We ran r²SCAN on Ni$_{5}$AlAs$_{2}$ [Immm, no. 71] and found that its energy above the convex hull is 67 meV atom⁻¹, its cohesive energy of the solid is 4.39 eV per atom, its density of states at the Fermi energy is 0.69 per eV per atom, its band-structure Sommerfeld coefficient γ$_{band}$ is 13.04 mJ/(mol K²) and its theoretical density is 7.76 g/cm³.
When La$_{2}$Fe$_{3}$Si$_{5}$ [Ibam, no. 72] is calculated with r²SCAN, the energy above the convex hull is 51 meV atom⁻¹, the cohesive energy of the solid is 4.99 eV per atom, the density of states at the Fermi energy is 0.39 per eV per atom, the band-structure Sommerfeld coefficient γ$_{band}$ is 9.2 mJ/(mol K²) and the theoretical density is 5.82 g/cm³.
We ran r²SCAN on MgIrGe [P-62m] and found that its energy above the convex hull is 63 meV atom⁻¹, its cohesive energy of the solid is 4.71 eV per atom, its density of states at the Fermi energy is 0.27 per eV per atom, its band-structure Sommerfeld coefficient γ$_{band}$ is 1.92 mJ/(mol K²), its theoretical density is 10.07 g/cm³ and its spin-orbit-corrected formation energy per atom is -0.455 eV per atom.
We ran r²SCAN on Ag3Au3Sn2 [C2/m] and found that its energy above the convex hull is 98 meV atom⁻¹, its cohesive energy of the solid is 3.17 eV per atom, its density of states at the Fermi energy is 0.29 per eV per atom, its band-structure Sommerfeld coefficient γ$_{band}$ is 5.52 mJ/(mol K²), its theoretical density is 12.41 g/cm³ and its spin-orbit-corrected formation energy per atom is 0.006 eV per atom.
We ran r2SCAN+rVV10 on Ga$_{4}$BiAs$_{3}$ [Amm2, no. 38] and found that its energy above the convex hull is 61 meV atom⁻¹, its cohesive energy of the solid is 3.25 eV per atom, its density of states at the Fermi energy is 0.01 per eV per atom, its band-structure Sommerfeld coefficient γ$_{band}$ is 0.16 mJ/(mol K²), its theoretical density is 6.01 g/cm³ and its spin-orbit-corrected formation energy per atom is -0.262 eV per atom.
When V$_{4}$W$_{3}$Ru$_{2}$ [P-3m1, no. 164] is calculated with r²SCAN, the energy above the convex hull is 59 meV atom⁻¹, the cohesive energy of the solid is 6.32 eV per atom, the density of states at the Fermi energy is 0.59 per eV per atom, the band-structure Sommerfeld coefficient γ$_{band}$ is 12.60 mJ/(mol K²), the theoretical density is 12.51 g/cm³ and the spin-orbit-corrected formation energy per atom is -0.181 eV per atom.
When SrPd$_{2}$InGe [P4/nmm, no. 129] is calculated with r²SCAN, the energy above the convex hull is 0.0 meV atom⁻¹, the cohesive energy of the solid is 3.99 eV per atom, the density of states at the Fermi energy is 0.53 per eV per atom, the band-structure Sommerfeld coefficient γ$_{band}$ is 6.30 mJ/(mol K²) and the theoretical density is 7.61 g/cm³.
When Sc$_{2}$Rh$_{5}$InB$_{2}$ [P4/mbm, no. 127] is calculated with r²SCAN, the energy above the convex hull is 0.0 meV atom⁻¹, the cohesive energy of the solid is 5.89 eV per atom, the density of states at the Fermi energy is 0.25 per eV per atom, the band-structure Sommerfeld coefficient γ$_{band}$ is 5.8 mJ/(mol K²) and the theoretical density is 8.91 g/cm³.
As measured, CeNi (Cmcm) has a Sommerfeld coefficient of 85 mJ/(mol K²). We ran r²SCAN on CeNi [Cmcm, no. 63] and found that its energy above the convex hull is 123 meV atom⁻¹, its cohesive energy of the solid is 4.58 eV per atom, its density of states at the Fermi energy is 1.93 per eV per atom, its band-structure Sommerfeld coefficient γ$_{band}$ is 9.08 mJ/(mol K²) and its theoretical density is 8.05 g/cm³.
We ran r²SCAN on GaAl$_{2}$C [P6$_{3}$/mmc, no. 194] and found that its energy above the convex hull is 80 meV atom⁻¹, its cohesive energy of the solid is 4.46 eV per atom, its density of states at the Fermi energy is 0.15 per eV per atom, its band-structure Sommerfeld coefficient γ$_{band}$ is 1.40 mJ/(mol K²) and its theoretical density is 4.22 g/cm³.
When Rb$_{2}$LiSnAs$_{2}$ [Ibam, no. 72] is calculated with r2SCAN+rVV10, the energy above the convex hull is 74 meV atom⁻¹, the cohesive energy of the solid is 2.69 eV per atom, the density of states at the Fermi energy is 0.21 per eV per atom, the band-structure Sommerfeld coefficient γ$_{band}$ is 3.00 mJ/(mol K²), the theoretical density is 4.18 g/cm³ and the spin-orbit-corrected formation energy per atom is -0.542 eV per atom.
When Tl$_{2}$GaSnSe$_{4}$ [C2, no. 5] is calculated with r2SCAN+rVV10, the energy above the convex hull is 75 meV atom⁻¹, the cohesive energy of the solid is 3.25 eV per atom, the density of states at the Fermi energy is 0.18 per eV per atom, the band-structure Sommerfeld coefficient γ$_{band}$ is 3.44 mJ/(mol K²), the theoretical density is 6.83 g/cm³ and the spin-orbit-corrected formation energy per atom is -0.469 eV per atom.
We ran r²SCAN on Y4Al3Si [Imm2] and found that its energy above the convex hull is 5 meV atom⁻¹, its cohesive energy of the solid is 4.59 eV per atom, its density of states at the Fermi energy is 0.49 per eV per atom, its band-structure Sommerfeld coefficient γ$_{band}$ is 9.28 mJ/(mol K²) and its theoretical density is 3.99 g/cm³.
We ran r2SCAN+rVV10 on Bi2In2Te5 [P-3m1] and found that its energy above the convex hull is 74 meV atom⁻¹, its cohesive energy of the solid is 2.82 eV per atom, its density of states at the Fermi energy is 0.46 per eV per atom, its band-structure Sommerfeld coefficient γ$_{band}$ is 9.72 mJ/(mol K²), its theoretical density is 7.30 g/cm³ and its spin-orbit-corrected formation energy per atom is -0.255 eV per atom.
When Co3ZnAl4 [P4/mmm] is calculated with r²SCAN, the energy above the convex hull is 44 meV atom⁻¹, the cohesive energy of the solid is 4.14 eV per atom, the density of states at the Fermi energy is 0.22 per eV per atom, the band-structure Sommerfeld coefficient γ$_{band}$ is 4.16 mJ/(mol K²) and the theoretical density is 5.94 g/cm³.
We ran r²SCAN on ZrMn$_{11}$B [P1, no. 1] and found that its energy above the convex hull is 152 meV atom⁻¹, its cohesive energy of the solid is 3.64 eV per atom, its density of states at the Fermi energy is 0.42 per eV per atom, its band-structure Sommerfeld coefficient γ$_{band}$ is 13.0 mJ/(mol K²) and its theoretical density is 6.46 g/cm³.